Ti3GeN (Cmcm, No. 63)
functional: DFT (r2SCAN)
cell volume V: 267.2 Å³
number of atoms in the cell: 20

NbSn2S4Se2 (C2/m, No. 12)
functional: r2SCAN+D3(BJ)
cell volume V (Z = 2): 421.6 Å³

CuMnTeS (P3m1, No. 156)
functional: DFT (r2SCAN)
cell volume V (4 atoms): 92.40 Å³
volume per atom: 23.10 Å³

AgMnSe2 (P3m1, No. 156)
functional: DFT (r2SCAN)
cell volume V (4 atoms): 87.00 Å³
volume per atom: 21.75 Å³

alpha-quartz SiO2
functional: GAM
cell volume V (Z = 3): 117.3 Å³
volume per atom: 13.03 Å³

NiCoTe2 (P-3m1, No. 164)
functional: DFT-PBE
cell volume V: 72.36 Å³
number of atoms in the cell: 4

ZrW2O8 (P213, No. 198)
functional: optB88-vdW
cell volume V (44 atoms): 792.0 Å³

Sc2Rh4ZnGe (R-3m, No. 166)
functional: hybrid DFT (HSE06)
cell volume V (hexagonal axes, 24 atoms): 352.5 Å³
volume per atom: 14.69 Å³

Ca2ZnO3 (P-3m1, No. 164)
functional: rigid-ion Morse (force field)
cell volume V (6 atoms): 72.31 Å³

Nb6MoPd (Fmmm)
functional: PET-OMAD-S (machine-learned potential)
cell volume V (32 atoms): 540.0 Å³

Li2Al3AsS4 (P1, No. 1)
functional: DFT (r2SCAN)
cell volume V: 203.8 Å³
number of formula units Z: 1
volume per atom: 20.38 Å³

CuPdP (F-43m, No. 216)
functional: HSE12s
cell volume V: 175.0 Å³
number of atoms in the cell: 12

GeHf3Si2N8 (Pm, No. 6)
functional: DFT-PBEsol
cell volume V (Z = 1): 193.3 Å³

MnCo2Al2Ga2 (P-4m2)
functional: PET-OMat-S (machine-learned potential)
cell volume V: 93.92 Å³
number of formula units Z: 1
volume per atom: 13.42 Å³

CsHoZnTe3 (Cmcm, No. 63)
functional: r2SCAN+D4
cell volume V: 860.6 Å³
number of atoms in the cell: 24

LiI (Fm-3m, No. 225)
functional: BEEF-vdW
cell volume V (Z = 4): 221.0 Å³

Ba3Gd2O5Br2 (I4/mmm)
functional: r2SCAN+rVV10
cell volume V (24 atoms): 514.1 Å³

C6H5FN2 (P-1, No. 2)
functional: rVV10
cell volume V: 281.1 Å³
number of formula units Z: 2

rutile TiO2 (P42/mnm)
functional: hybrid DFT (HSE06)
cell volume V: 61.80 Å³
number of formula units Z: 2

CsOsF6 (R-3, No. 148)
functional: DFT (r2SCAN)
cell volume V (hexagonal axes, 24 atoms): 427.2 Å³

W3Si4O8S6 (C2/m)
functional: r2SCAN+rVV10
cell volume V (84 atoms): 1332 Å³

TaNbBi2O10 (Amm2, No. 38)
functional: WC
cell volume V: 505.3 Å³
number of formula units Z: 2

Zn2SiGeAs4 (Pc, No. 7)
functional: DFT (r2SCAN)
cell volume V (16 atoms): 352.5 Å³
volume per atom: 22.03 Å³

B1 InN
functional: DFT (r2SCAN)
cell volume V: 101.4 Å³
number of atoms in the cell: 8
volume per atom: 12.67 Å³

NiRhTe4 (C2/m, No. 12)
functional: r2SCAN+rVV10
cell volume V: 281.6 Å³
number of atoms in the cell: 12
volume per atom: 23.47 Å³

alpha-Zn2V2O7
functional: PBEsol0
cell volume V: 572.4 Å³
number of atoms in the cell: 44

Cr2MoO9 (Cmmm, No. 65)
functional: DFT-PBEsol
cell volume V: 320.1 Å³
number of formula units Z: 2

C12H10Eu2O16 (P-1, No. 2)
functional: r2SCAN+rVV10
cell volume V (40 atoms): 401.6 Å³

GeSiO4 (Cc)
functional: DFT (r2SCAN)
cell volume V (24 atoms): 351.8 Å³

Sn2Ge5S7 (C2/m, No. 12)
functional: WC
cell volume V: 589.4 Å³
number of atoms in the cell: 28
volume per atom: 21.05 Å³

Fe4P6ON12 (I-43m, No. 217)
functional: DFT (r2SCAN)
cell volume V (Z = 2): 522.6 Å³

La3Au2 (I4/mmm, No. 139)
functional: MS1
cell volume V (Z = 2): 281.2 Å³